DFT (r2SCAN) run on rocksalt LuSe (space group Fm-3m) finished: volume of the unit cell = 177.3 Å³, number of formula units Z = 4
r²SCANh run on Ca2NiP2Pt (space group Pmc2_1) finished: volume of the unit cell (12 atoms) = 223.2 Å³
DFT (PBEsol) run on AuPt5 (space group P4/mmm) finished: volume of the unit cell (6 atoms) = 92.07 Å³
rev-vdW-DF2 run on Re2SSe6TeW2 (space group Pm) finished: volume of the unit cell = 253.9 Å³, number of formula units Z = 1, volume per atom = 21.16 Å³
DFT-LDA run on AlNbPd2 (space group P4/mmm) finished: volume of the unit cell (4 atoms) = 57.97 Å³
DFT (PBEsol) run on AlAs2Ga3N2 (space group Fmm2) finished: volume of the unit cell = 519.0 Å³, number of atoms in the cell = 32
hybrid DFT (HSE06) run on AgCd2GaTe4 (space group I-42m) finished: volume of the unit cell (Z = 2) = 529.6 Å³, volume per atom = 33.10 Å³
r²SCAN+U run on F3Fe (space group P6/mmm) finished: volume of the unit cell = 186.6 Å³, number of atoms in the cell = 12, volume per atom = 15.55 Å³
DFT (PBE) run on Ag2AuSn (space group Pm) finished: volume of the unit cell = 157.2 Å³, number of formula units Z = 2
DFT (PBEsol) run on AgMo (space group Cmmm) finished: volume of the unit cell (Z = 2) = 62.71 Å³
r²SCAN+rVV10 run on Ag2Au5V (space group I4/mmm) finished: volume of the unit cell (Z = 2) = 269.8 Å³, volume per atom = 16.86 Å³
DFT (PBEsol) run on chalcopyrite AgGaSe2 (space group I-42d) finished: volume of the unit cell = 391.3 Å³, number of formula units Z = 4
DFT (r2SCAN) run on OTi2 (space group P-31m) finished: volume of the unit cell = 108.6 Å³, number of atoms in the cell = 9, volume per atom = 12.07 Å³
SevenNet-0 (machine-learned potential) run on Ge finished: volume of the unit cell (8 atoms) = 190.2 Å³, volume per atom = 23.77 Å³
DFT (r2SCAN) run on Ca2WO5 (space group Pna21) finished: volume of the unit cell = 406.1 Å³, number of atoms in the cell = 32
DFT (r2SCAN) run on Cd4SiGeSe8 (space group Amm2) finished: volume of the unit cell = 797.5 Å³, number of formula units Z = 2
PBE+U run on LiNa3O7V2 (space group C222_1) finished: volume of the unit cell (52 atoms) = 722.3 Å³, volume per atom = 13.89 Å³
DFT (PBEsol) run on Ni3O6Te (space group R3) finished: volume of the unit cell (hexagonal axes) = 305.8 Å³, number of atoms in the cell = 30
MACE-MPA-0 (machine-learned potential) run on HfNbO6Sn (space group Imm2) finished: volume of the unit cell = 198.1 Å³, number of atoms in the cell = 18, volume per atom = 11.01 Å³
DFT (r2SCAN) run on HfS6SnZr (space group P3m1) finished: volume of the unit cell = 193.2 Å³, number of formula units Z = 1, volume per atom = 21.47 Å³
DFT-LDA run on CNTi4 (space group I-4m2) finished: volume of the unit cell = 149.1 Å³, number of atoms in the cell = 12, volume per atom = 12.42 Å³
DFT (PBEsol) run on Pb3O2Br2 (space group C2/m) finished: volume of the unit cell = 351.5 Å³, number of atoms in the cell = 14, volume per atom = 25.11 Å³
DFT (PBE) run on Ge7SiSn2 (space group R3m) finished: volume of the unit cell (hexagonal axes) = 776.6 Å³, number of formula units Z = 3
DFT (r2SCAN) run on BHO2 (space group P4_1) finished: volume of the unit cell (Z = 4) = 110.1 Å³
DFT (PBE) run on AsBiPb2S6 (space group C2/m) finished: volume of the unit cell = 502.3 Å³, number of atoms in the cell = 20
DFT (r2SCAN) run on HPd (space group P3m1) finished: volume of the unit cell (Z = 2) = 36.32 Å³
rev-vdW-DF2 run on WReS2Te2 (space group P-6m2) finished: volume of the unit cell = 129.8 Å³, number of atoms in the cell = 6, volume per atom = 21.63 Å³
DFT (r2SCAN) run on CaH4NaPd2 (space group P4/mmm) finished: volume of the unit cell (Z = 1) = 91.84 Å³
DFT (PBEsol) run on Al6Co5Cu (space group Cmmm) finished: volume of the unit cell = 276.4 Å³, number of atoms in the cell = 24
SevenNet-l3i5 (machine-learned potential) run on Al3Co3Ga (space group R-3m) finished: volume of the unit cell (hexagonal axes, Z = 3) = 276.6 Å³
SevenNet-l3i5 (machine-learned potential) run on CaLa3Pt2Si2 (space group P1) finished: volume of the unit cell = 404.5 Å³, number of formula units Z = 2
BEEF-vdW run on AlMgPt2 (space group P4/mmm) finished: volume of the unit cell = 61.34 Å³, number of formula units Z = 1, volume per atom = 15.33 Å³